Computed values

compound & symmetry & functional & result \\
\hline
HoOCl & P4/nmm, No. 129 & r2SCAN+rVV10 & cell volume (Z = 2) 97.44 Å³ \\
RbO2Cl & Cmcm, No. 63 & PBEsol & cell volume (Z = 4) 319.2 Å³ \\
Lu5LiSe8 & Cm, No. 8 & r2SCAN+rVV10 & cell volume 705.9 Å³; number of atoms in the cell 28 \\
SnTi12Sr7O32 & Cm, No. 8 & HSE06 & cell volume 1381 Å³; number of formula units Z 2; volume per atom 13.28 Å³ \\
CsKCa2Sb2 & Pmmm & LDA & cell volume 253.9 Å³; number of formula units Z 1 \\
Sr3AlAs3 & Cmce & r2SCAN+rVV10 & cell volume (Z = 8) 1593 Å³ \\
Al5N2AsSb2 & Cm & HSE06 & cell volume (20 atoms) 369.9 Å³ \\
Fe3B4 & Immm, No. 71 & r2SCAN & cell volume 108.2 Å³; number of atoms in the cell 14; volume per atom 7.730 Å³ \\
MnNbI4Cl2 & C2 & r2SCAN+U+rVV10 & cell volume 536.0 Å³; number of atoms in the cell 16 \\
Nb4Tl2C3 & P-3m1 & r2SCAN & cell volume (9 atoms) 135.3 Å³ \\
Hg2ZnO3 & Cc, No. 9 & MACE-MPA-0+D3(BJ) (machine-learned potential) & cell volume 377.9 Å³; number of formula units Z 4 \\
RbSnInCl6 & P312 & HSE06 & cell volume (Z = 1) 312.3 Å³ \\
Fe7Co & Fm-3m & MACE-MPA-0 (machine-learned potential) & cell volume 377.6 Å³; number of atoms in the cell 32; volume per atom 11.80 Å³ \\
CuO & P42/mmc, No. 131 & SevenNet-l3i5 (machine-learned potential) & cell volume (Z = 2) 44.53 Å³ \\
MgCs4As2 & R-3m, No. 166 & r2SCAN & cell volume (hexagonal axes) 1033 Å³; number of formula units Z 3 \\
NOF3 & Pa-3, No. 205 & r2SCAN+rVV10 & cell volume (40 atoms) 493.2 Å³ \\
Cd5ZnS3Se3 & P3m1 & r2SCAN+D3(BJ) & cell volume 308.6 Å³; number of atoms in the cell 12 \\
InSb3O6 & P21/c, No. 14 & r2SCAN+rVV10 & cell volume 630.0 Å³; number of atoms in the cell 40; volume per atom 15.75 Å³ \\
V2HgCdO7 & C2, No. 5 & PBEsol & cell volume (Z = 2) 314.2 Å³ \\
GaZn2LiO4 & I-42m, No. 121 & LDA+U & cell volume (16 atoms) 175.0 Å³ \\
NiCu3Al3 & R3m & r2SCAN & cell volume (hexagonal axes, 21 atoms) 271.1 Å³ \\
Zn5MgY4 & P4/mmm, No. 123 & r2SCAN & cell volume (10 atoms) 216.0 Å³ \\
ZnAg2SiSSe3 & Cm, No. 8 & r2SCANh & cell volume (Z = 2) 370.3 Å³ \\
Sn2P2S6 & P1 & r2SCAN+rVV10 & cell volume (10 atoms) 244.3 Å³; volume per atom 24.43 Å³ \\
Sc2MgGeO6 & P4/mmm, No. 123 & PBEsol & cell volume 102.1 Å³; number of atoms in the cell 10; volume per atom 10.21 Å³ \\
MgSrK2I6 & Cmc21, No. 36 & r2SCAN & cell volume (40 atoms) 1796 Å³ \\
ZnMg2Cd3S4Se2 & P3m1, No. 156 & SevenNet-0 (machine-learned potential) & cell volume 304.8 Å³; number of atoms in the cell 12 \\
InGaMgSe2Te2 & C2, No. 5 & PBEsol & cell volume 413.4 Å³; number of formula units Z 2; volume per atom 29.53 Å³ \\
CdMgS2 & P-4m2, No. 115 & vdW-DF-cx & cell volume (8 atoms) 190.6 Å³; volume per atom 23.82 Å³ \\
VCrNi8 & P4/m & PBEsol & cell volume 105.5 Å³; number of formula units Z 1; volume per atom 10.55 Å³ \\
VSi2O6 & C2/c & r2SCAN+U & cell volume 409.0 Å³; number of formula units Z 4 \\
HgPdMo4 & Pmma, No. 51 & r2SCAN & cell volume (12 atoms) 194.9 Å³ \\